Computed values

antifluorite PtK2Cl6
functional: SCAN
calculated band gap: 2.11 eV

Cu2P2O7 in C2/m
functional: r2SCAN
calculated band gap: 1.77 eV